Calculated properties

Crystal, Symmetry, Functional, Remark, Result
CdHgS2, R3m, PET-OMAD-S (machine-learned potential), -, "conventional cell volume (hexagonal axes, 12 atoms) 300.2 Å³"
KMnBr₄, P1̄, r2SCAN meta-GGA, -, unit-cell volume 564.5 Å³; number of atoms in the cell 18
C6H6N2O2Te, P-1, rVV10, -, unit-cell volume (Z = 2) 389.3 Å³
AuHg₃SO, Pmm2, PBE+D3(BJ), -, unit cell volume 258.2 Å³; number of formula units Z 2; volume per atom 21.52 Å³
AgAs2, P21/c, DFT (PBEsol), -, unit cell volume (Z = 4) 265.6 Å³
ScVMo2, P2/m, PET-MAD-S 1.6 (machine-learned potential), -, cell volume (Z = 1) 64.72 Å³
Cu₂W₂O₇, C2/m, HSE06 hybrid DFT, -, conventional cell volume 296.8 Å³; number of atoms in the cell 22
Sr₂MnNbO₆, I4/m, SOGGA, doubtful: it relaxed to a cell whose proportions differ from the given one's by over 8%, cell volume (20 atoms) 232.9 Å³
VSnS₃Te, P3m1, DFT-LDA, -, volume of the conventional unit cell 123.2 Å³; number of atoms in the cell 6
Sm₃Sc₃IrPd₂, P6̄2m, r2SCAN meta-GGA, -, unit cell volume (9 atoms) 208.1 Å³
InGa2PAs2, Imm2, PET-OMat-S (machine-learned potential), -, volume of the unit cell (Z = 2) 295.3 Å³
Sc2PtIn8, P4/mmm, r2SCAN meta-GGA, -, unit-cell volume (Z = 1) 247.3 Å³; volume per atom 22.48 Å³
B1 BeO, -, r2SCAN meta-GGA, -, volume of the unit cell (Z = 4) 47.40 Å³; volume per atom 5.925 Å³
Y2FeS4, R-3m, r2SCAN+rVV10, -, "unit-cell volume (hexagonal axes, Z = 3) 472.9 Å³; volume per atom 22.52 Å³"
BaCuO₂, Cmmm, DFT (PBEsol), -, conventional cell volume (Z = 2) 117.7 Å³; volume per atom 14.71 Å³
PbSn₅Se₂S₄, C2, PET-MAD-S 1.6 (machine-learned potential), -, volume of the unit cell 632.8 Å³; number of atoms in the cell 24
NaCrTi₂O₆, Cmmm, r2SCAN+U, -, unit cell volume 220.2 Å³; number of formula units Z 2
α-quartz SiO₂, P3₂21, WC, -, unit cell volume 109.4 Å³; number of atoms in the cell 9
GeScBiTe4, I-4m2, r2SCAN meta-GGA, -, cell volume V 444.8 Å³; number of formula units Z 2; volume per atom 31.77 Å³
cubic perovskite LaAlO₃, -, DFT-LDA, -, cell volume V 52.44 Å³; number of formula units Z 1
YRuAl, P-62m, HSE06 hybrid DFT, -, unit cell volume (9 atoms) 168.1 Å³; volume per atom 18.68 Å³
Ba2HgAs2, Cmc21, r2SCAN meta-GGA, -, cell volume (20 atoms) 657.6 Å³
Mg₃NTe₂, P4/nmm, r2SCAN+rVV10, -, conventional cell volume (72 atoms) 1557 Å³
CaMnGe, P6₃/mmc, r2SCAN meta-GGA, -, unit cell volume 131.2 Å³; number of atoms in the cell 6